First-principles data

| compound | space group | method | remark | result |
|---|---|---|---|---|
| SnO2 (tin dioxide) | Pbca, No. 61 | PBEsol | - | cell volume (24 atoms) 264.5 Å³ |
| MgBeSe2 (magnesium beryllium selenide) | P3m1, No. 156 | PET-MAD-S 1.6+D3(BJ) (machine-learned potential) | - | cell volume 84.94 Å³; number of atoms in the cell 4 |
| MoAlGe (molybdenum aluminum germanide) | Fdd2, No. 43 | r2SCAN | - | cell volume 358.3 Å³; number of atoms in the cell 24 |
| Ti-Ir-Al compound TiIr2Al | Fm-3m, No. 225 | r2SCAN | - | cell volume (16 atoms) 229.1 Å³ |
| ZrTi3Te8 | R-3m | r2SCAN+D3(BJ) | - | cell volume (hexagonal axes) 1043 Å³; number of formula units Z 3; volume per atom 28.98 Å³ |
| TaNbAs2 | Imm2 | LDA | - | cell volume (8 atoms) 134.1 Å³ |
| Na2TaNbO6 | R-3 | PBE | - | cell volume (hexagonal axes, 30 atoms) 365.9 Å³ |
| θ-Al2O3 | C2/m | PBE | - | cell volume 192.7 Å³; number of atoms in the cell 20 |
| CePdH4 | Cmcm | r2SCAN | - | cell volume (Z = 4) 247.7 Å³ |
| PtPd | Pmmn | EAM (force field) | - | cell volume 58.98 Å³; number of atoms in the cell 4; volume per atom 14.74 Å³ |
| Ba2 N1 O3 Ta1 | Immm, No. 71 | r2SCAN | - | cell volume (Z = 2) 226.9 Å³ |
| Ga4C3 | R-3m | PBEsol | - | cell volume (hexagonal axes) 257.3 Å³; number of formula units Z 3 |
| Rb | Im-3m | LDA | - | cell volume 155.8 Å³; number of atoms in the cell 2 |
| NaLaCdBr6 (sodium lanthanum cadmium bromide) | P-31c, No. 163 | r2SCAN+rVV10 | - | cell volume 580.1 Å³; number of atoms in the cell 18 |
| Pb2 S3 Se1 Sn2 | R3m, No. 160 | optB88-vdW | - | cell volume (hexagonal axes) 670.8 Å³; number of atoms in the cell 24 |
| titanium dioxide-B | - | rigid-ion Morse (force field) | doubtful: it relaxed to a cell whose proportions differ from the given one's by over 8% | cell volume 294.0 Å³; number of atoms in the cell 24; volume per atom 12.25 Å³ |
| ZrNi2P2 (zirconium nickel phosphide) | I4/mmm, No. 139 | CHGNet 0.3.0 (machine-learned potential) | - | cell volume 131.6 Å³; number of atoms in the cell 10 |
| Na2InRhSe4 | P2/m | PET-OMat-S (machine-learned potential) | - | cell volume (Z = 1) 184.1 Å³ |
| MgF2 | P-62m | r2SCAN | - | cell volume 83.16 Å³; number of atoms in the cell 9 |
| CoFeCrO4 (cobalt iron chromium oxide) | Imma, No. 74 | r2SCAN+U | - | cell volume 291.5 Å³; number of formula units Z 4; volume per atom 10.41 Å³ |
| TiVC2 (titanium vanadium carbide) | R-3m, No. 166 | PBEsol | - | cell volume (hexagonal axes) 111.3 Å³; number of formula units Z 3 |
| CsCl-type YAl | - | PET-OMAD-S (machine-learned potential) | - | cell volume (Z = 1) 45.25 Å³; volume per atom 22.62 Å³ |
| Cd2Hg3Te5 (cadmium mercury telluride) | R3m, No. 160 | HISS | - | cell volume (hexagonal axes, 30 atoms) 1039 Å³ |
| W-Mn-Ga compound WMn2Ga | P4/mmm, No. 123 | MACE-MPA-0 (machine-learned potential) | - | cell volume (4 atoms) 52.42 Å³ |